Computed values

1. orthorhombic InAlPSb (P2221, #17): DFT (PBEsol) K0 60 GPa
2. trigonal Ca2CuZn6 (P-3m1, #164): DFT (r2SCAN) electric field gradient (EFG) Vzz at calcium nuclei 0.41 ×10²¹ V/m², ηQ(Ca) 0.00, Ca quadrupolar coupling magnitude 0.408 MHz, highest-frequency Ca NQR line 0.087 MHz, electric field gradient (EFG) Vzz at copper nuclei 0.19 ×10²¹ V/m², ηQ(Cu) 0.00
3. tetragonal CrSnSbO6 (P42nm, #102), at 300 K: r²SCAN+U upper cut-off frequency enclosing 50% of the integrated spectral thermal conductivity κ(ω) 85 cm⁻¹, upper cut-off frequency enclosing 90% of the integrated spectral thermal conductivity κ(ω) 187 cm⁻¹
4. monoclinic Sr2HfZrO6 (Pm, #6): DFT (PBEsol) G_VRH 30.33 GPa, Hill-averaged Young's modulus 79.99 GPa, ν_VRH 0.318, polycrystalline P-wave velocity 4.809 km s⁻¹, polycrystalline transverse sound velocity 2.482 km s⁻¹
5. YMgAlSe4 (Imma), Si on Al's site: hybrid DFT (HSE06) trap level Et − Ev (1+/0) 1.37 eV, donor ionization energy (1+/0) 0.02 eV
6. orthorhombic Rh2In3 (Immm, #71): DFT (r2SCAN) unscreened plasma frequency 5.70 eV, √⟨v_F²⟩ 7.82 ×10⁵ m/s, λ × ρ0 12.5 ×10⁻¹⁶ Ω m², minimum unscreened plasma frequency 4.42 eV, plasma frequency along the direction where it is highest 6.55 eV, ρ × λ (best axis) 9.15 ×10⁻¹⁶ Ω m²
7. Cd(IO3)2 (P212121): r²SCAN+rVV10 cadmium 4d occupation number per atom 9.9, centre of gravity of the occupied Cd 4d states with respect to the top of the valence band -5.89 eV, iodine 5p occupation number per atom 2.2, centre of gravity of the occupied I 5p states with respect to the top of the valence band -4.94 eV, oxygen 2p occupation number per atom 5.0, centre of gravity of the occupied O 2p states with respect to the top of the valence band -2.25 eV
8. orthorhombic CsAcZnSe3 (Cmcm, #63): r²SCAN+rVV10 centre of gravity of the occupied Ac 5f states with respect to the top of the valence band -2.10 eV, selenium 4p occupation number per atom 4.9, centre of gravity of the occupied Se 4p states with respect to the top of the valence band -1.24 eV
9. CdHg3SeTe3 (R3m): Stillinger-Weber (force field) lowest zone-centre optic mode frequency (negative when imaginary) 54.86 cm⁻¹
10. trigonal TiNbIr2SiGe (P3m1, #156), 1 + 1 superlattice: hybrid DFT (HSE06) (remark: doubtful: the cells may differ in a second way, such as a distortion that only some of them made, so their differences needn't come from the stated change) near-Fermi-level density of states (DOS, window half-width ≈ 0.4 eV) 0.320 states/eV per atom
11. rhombohedral SrCaTeSe (R3m, #160), electron transport: r²SCAN with spin–orbit coupling peak thermoelectric power factor per relaxation time at 300 K 10 ×10¹⁰ W/(m K² s), peak thermoelectric power factor per relaxation time at 600 K 29 ×10¹⁰ W/(m K² s), peak thermoelectric power factor per relaxation time at 900 K 52 ×10¹⁰ W/(m K² s)
12. monoclinic Ba8RhPd2Ag (P2/m, #10): DFT (r2SCAN) Ba 5d PDOS at EF (states/eV/Ba atom) 0.32, Rh 4d PDOS at EF (states/eV/Rh atom) 0.080, Pd 4d PDOS at EF (states/eV/Pd atom) 0.026, Ag 4d PDOS at EF (states/eV/Ag atom) 0.007
13. tetragonal YB4 (P4/mbm, #127): DFT (r2SCAN) first moment of the normalized yttrium partial phonon density of states 160 cm⁻¹, first moment of the normalized boron partial phonon density of states 668 cm⁻¹
14. trigonal SrGeIrO6 (P-31c, #163): DFT (r2SCAN) Pugh's ratio B/G 2.23, vl 5.39 km s⁻¹, shear sound velocity 2.85 km s⁻¹, mean sound speed 3.19 km s⁻¹, TD 399 K, theoretical minimum κL 1.1 W/m-K
15. YPd5Sb (P4/mmm): DFT (PBEsol) calculated band gap Eg 0.00 eV
16. Cs2MgPd3F12 (R-3m): DFT (r2SCAN) Pd 4d PDOS at EF (states/eV/Pd atom) 0.21, F 2p PDOS at EF (states/eV/F atom) 0.037